Formula; Symmetry; Functional; Result
BaIn2Sb2; R-3m; r2SCAN+rVV10; calculated fundamental gap including spin–orbit effects 0.15 eV
Ag2Br8Pd; C2/m; r2SCAN+rVV10 shifted to the HSE06 gap; "calculated excess of the optical onset over the energy gap 0.20 eV; optical absorption edge at 10 μm⁻¹ (direct transitions only) 2.15 eV; absorption coefficient at 589 nm from direct transitions 7.3 per μm; ideal PCE at 0.5 μm absorber thickness (direct transitions only) 26.4 %"
GeMn2SiSr; Cmcm; PBEsol+DMFT; "max. long-lived d moment (PM state) 3.365 μ_B; highest instantaneous on-site magnetic moment of the d electrons 3.547 μ_B"
CoFeSn2; P2/m; r2SCAN; "density 8.26 g/cc; energy above the convex hull of competing phases 178 meV atom⁻¹; cohesion energy 3.91 eV/atom; Fermi-level density of states 0.38 per eV per atom"